{"compound": "ordered CoSi0.25Ge0.75", "space_group": "Cm, monoclinic", "method": "DFT-PBEsol", "unit cell volume [Å³]": 198.8, "number of atoms in the cell": 16, "volume per atom [Å³]": 12.42}
{"compound": "MgZrN2", "space_group": "I41/amd, tetragonal", "method": "DFT-PBEsol", "volume of the conventional unit cell [Å³]": 180.6, "number of atoms in the cell": 16}
{"compound": "HfZrNb2O8", "space_group": "P2/m, monoclinic", "method": "MACE-MPA-0 (machine-learned potential)", "unit cell volume [Å³]": 130.5, "number of formula units Z": 1}
{"compound": "In(IO3)3", "space_group": "R-3", "method": "DFT (r2SCAN)", "cell volume V (hexagonal axes, Z = 6) [Å³]": 1196, "volume per atom [Å³]": 15.33}
{"compound": "FrRb2TaO4", "space_group": "I-42m", "method": "DFT-PBEsol", "unit-cell volume [Å³]": 373.6, "number of formula units Z": 2}
{"compound": "InGaSSe", "space_group": "Pm, monoclinic", "method": "MACE-MPA-0+D3(BJ) (machine-learned potential)", "unit-cell volume [Å³]": 415.6, "number of formula units Z": 4}
{"compound": "NbNi3", "space_group": "Pmmn, orthorhombic", "method": "vdW-DF2", "conventional cell volume (8 atoms) [Å³]": 106.6, "volume per atom [Å³]": 13.32}
{"compound": "SrB4O7", "space_group": "Pmn21", "method": "B3LYP", "unit cell volume (Z = 2) [Å³]": 205.7, "volume per atom [Å³]": 8.570}
{"compound": "Sc10Sb5As3Se2", "space_group": "Pm, monoclinic", "method": "HISS", "volume of the unit cell (20 atoms) [Å³]": 455.3, "volume per atom [Å³]": 22.76}
{"compound": "HfZrCB", "space_group": "P4/mmm", "method": "DFT (LDA)", "cell volume V [Å³]": 51.79, "number of atoms in the cell": 4}
{"compound": "Zr5WZn2", "space_group": "I4/mmm, tetragonal", "method": "CHGNet 0.3.0 (machine-learned potential)", "cell volume V (16 atoms) [Å³]": 320.5}
{"compound": "alpha-cristobalite-like CO2", "space_group": "P41212, tetragonal", "method": "r2SCAN+D3(BJ)", "unit-cell volume [Å³]": 89.21, "number of atoms in the cell": 12}
{"compound": "Sc4Bi3SbSe4", "space_group": "I4mm, tetragonal", "method": "DFT-PBEsol", "conventional cell volume [Å³]": 580.0, "number of formula units Z": 2}
{"compound": "MnCoPt2Ni2", "space_group": "P2/m, monoclinic", "method": "DFT-PBEsol", "volume of the unit cell (6 atoms) [Å³]": 74.55}
{"compound": "B2 ZrCo", "method": "PET-OMat (a learned potential that was trained on PBE), at its own relaxed structure and not DFT's", "unit-cell volume [Å³]": 32.56, "number of atoms in the cell": 2}
{"compound": "MgCoSb", "space_group": "F-43m, cubic", "method": "DFT (r2SCAN)", "volume of the unit cell [Å³]": 216.2, "number of atoms in the cell": 12}